Computed values

| compound | space group | case | theory | remark | thermoelectric power at 900 K and a carrier density of 1e+18 cm⁻³ [uV/K] | thermoelectric power at 900 K and a carrier density of 1e+19 cm⁻³ [uV/K] | thermoelectric power at 900 K and a carrier density of 1e+20 cm⁻³ [uV/K] | thermoelectric power at 900 K and a carrier density of 1e+21 cm⁻³ [uV/K] |
|---|---|---|---|---|---|---|---|---|
| InSiP3 | Pnma | conduction-band electrons | r²SCAN + SOC | The undoped crystal's own electrons and holes change the coefficient by 10 μV/K or more up to 10¹⁸ per cm³ at 300 K, up to 10¹⁹ at 600 K and up to 10²⁰ at 900 K, and the second set's often at heavier doping and lower temperature too. Those values hang on the gap, and on giving electrons and holes the same relaxation time. r2SCAN usually makes a gap too narrow. HSE06 gives these bands a gap of 0.50 eV | -36 | -72 | -211 | -107 |